{"formula": "TiIrGe", "sg": "P-6m2, no. 187", "case": "Sb on the Ge site, 1-in-12 replacement", "xc": "r²SCAN+D3(BJ)+SOC", "remark": "doubtful", "substitution energy [eV]": 0.9}
{"formula": "SbP5", "sg": "Cm, no. 8", "case": "As on the P site (site 2 of 5), 1-in-30 replacement", "xc": "r²SCAN+D3(BJ)-ATM+SOC", "remark": "doubtful: it includes the strain energy of another functional's geometry", "substitution energy [eV]": 0.0}
{"formula": "TiNiAl5", "sg": "R3m, no. 160", "case": "Hf on the Ti site, 1-in-4 replacement", "xc": "TM", "remark": "doubtful: it includes the strain energy of another functional's geometry", "substitution energy [eV]": 0.3}
{"formula": "Rh2ZnSn4", "sg": "R-3m, no. 166", "case": "Ag on the Zn site, 1-in-4 replacement", "xc": "PBEsol", "substitution energy [eV]": 0.1}
{"formula": "Hf3ZrTiSe10", "case": "Cl on the Se site (site 2 of 10) in a sheet, 1-in-20 replacement", "xc": "r2SCAN", "substitution energy [eV]": -0.7}
{"formula": "La2ScRh4P3", "sg": "P-4m2, no. 115", "case": "Sb on the P site (8-fold site), 1-in-12 replacement", "xc": "LDA", "remark": "doubtful: it includes the strain energy of another functional's geometry", "substitution energy [eV]": 0.6}
{"formula": "CsCuZrSe3", "sg": "Cmcm, no. 63", "case": "Sb on the Se site (6-fold site), 1-in-18 replacement", "xc": "PBEsol", "substitution energy [eV]": 2.3}